Task: estimate the HSE result for YCrTeO6 (P-31c).
Answer: calculated direct gap E_g^dir 4.68 eV and calculated E_gap with SO coupling 4.53 eV

Q: What does r²SCAN give for ScGaAl2N4 (Cmmm) (-1.2% uniaxial strain along [100])?
A: The a is 5.886 angstrom, the length of lattice vector b is 8.480 angstrom, the c-axis length is 2.998 angstrom, the volumetric mass density is 4.986 g/cm³, the average distance from each atom to its closest neighbor is 2.086 angstrom and the shortest center-to-vertex distance in the Ga coordination polyhedron is 2.064 angstrom.

Task: estimate the SevenNet-l3i5 (machine-learned potential) result for monoclinic ZrHfN (P2/m).
Answer: bulk modulus K 186 GPa

Q: What does r²SCAN give for Pd3CuGa (Cmcm)?
A: The real permittivity ε′ at 633 nm is -7.3 and the imaginary relative permittivity (2nk) at 633 nm is 15.